DFT results

According to Boltzmann equation in r2SCAN+U, with Ba's mass set to 300, Ba2CrNbO6 [P63/mmc] (temperature: 300, mass of: Ba, mass: 300.0) has a mean width of the phonons, as a share of their frequency, at 300 K by the Boltzmann equation in r2SCAN+U, with one element's mass changed of 1.57 %, a share of the lattice thermal conductivity that is tunnelling between modes at 300 K by the Boltzmann equation in r2SCAN+U, with one element's mass changed of 10.99 %, a share of the heat-carrying phonons' scattering that is by four-phonon collisions at 300 K by the Boltzmann equation in r2SCAN+U, with one element's mass changed of 5.9 % and a free path beyond which half of the heat is carried at 300 K by the Boltzmann equation in r2SCAN+U, with one element's mass changed of 91.9 nm.

According to DFT-r2SCAN, Ga₆Ba₅O₁₄ [Cmc2₁] has a density of 5.45 g/cm³.

At the r2SCAN+rVV10 level, UFr₂Te₄ [I4/mmm] shows an energy above hull of 102 meV/atom, a density of 5.97 g/cm³ and a formation energy with spin-orbit coupling of -0.969 eV/atom.

At the DFT-r2SCAN level, TiV2Se4 [C2/m] shows a rms displacement at 298 K (Se, a) of 0.083 Å, a rms displacement at 298 K (Se, b) of 0.080 Å and a rms displacement at 298 K (Se, c) of 0.080 Å.